According to r2SCAN, Ra2NiFeO6 (radium nickel iron oxide) (R-3m, no. 166) has a unit-cell volume (hexagonal axes) of 800.4 Å³ and a number of formula units Z of 6.
At the HSEsol level, CaAg2Se2 (P-3m1) shows a unit-cell volume of 111.9 Å³, a number of formula units Z of 1 and a volume per atom of 22.39 Å³.
At the r2SCAN level, Ti7TcO8(SO4)8 (P1, no. 1) shows a unit-cell volume (Z = 1) of 738.1 Å³ and a volume per atom of 13.18 Å³.
At the WC level, tin disulfide (SnS2) (I-42d, no. 122) shows a unit-cell volume of 329.5 Å³ and a number of formula units Z of 4.
At the r2SCAN+rVV10 level, CsCuBr2 (cesium copper bromide) (P4/nmm, no. 129) shows a unit-cell volume (8 atoms) of 245.2 Å³ and a volume per atom of 30.65 Å³.
According to PBEsol, the Al-Cu compound Al2Cu (C2/c, no. 15) has a unit-cell volume (12 atoms) of 171.1 Å³.
At the r2SCAN+rVV10 level, Cs3Li2GeAs3 (R32, no. 155) shows a unit-cell volume (hexagonal axes, 27 atoms) of 848.1 Å³ and a volume per atom of 31.41 Å³.
According to PBEsol, the Ti-Rh compound Ti5Rh (P4/mmm, no. 123) has a unit-cell volume (Z = 1) of 94.94 Å³.
At the PBE level, Sc4CdSnC2 (scandium cadmium tin carbide) (P-6m2, no. 187) shows a unit-cell volume of 148.0 Å³ and a number of formula units Z of 1.
At the PET-MAD-S 1.6 (machine-learned potential) level, the Hf-Ti-Pd compound Hf3TiPd2 (P4mm, no. 99) shows a unit-cell volume of 110.8 Å³, a number of formula units Z of 1 and a volume per atom of 18.46 Å³.
According to r2SCAN, the Ti-Pd-Zn compound Ti3PdZn2 (Pmmm, no. 47) has a unit-cell volume (6 atoms) of 92.34 Å³.
At the r2SCAN+rVV10 level, AgMgGaTe3 (silver magnesium gallium telluride) (C2221, no. 20) shows a unit-cell volume (Z = 4) of 747.8 Å³.
At the r2SCAN+rVV10 level, MgLu2RhO6 (magnesium lutetium rhodium oxide) (R-3, no. 148) shows a unit-cell volume (hexagonal axes, Z = 3) of 338.9 Å³.
According to LDA, As4Se2S3 (C2/c, no. 15) has a unit-cell volume (36 atoms) of 831.8 Å³.
At the rev-vdW-DF2 level, MnFeSe2 (manganese iron selenide) (P-4m2, no. 115) shows a unit-cell volume of 72.41 Å³ and a number of formula units Z of 1.
According to PBEsol, TiHfSb (titanium hafnium antimonide) (I4mm, no. 107) has a unit-cell volume (6 atoms) of 116.7 Å³.